compound & space group & theory & cell volume (12 atoms) [Å³] \\
\hline
Mg8Si3Ge & No. 221 & PET-OMat-S (machine-learned potential) & 259.2 \\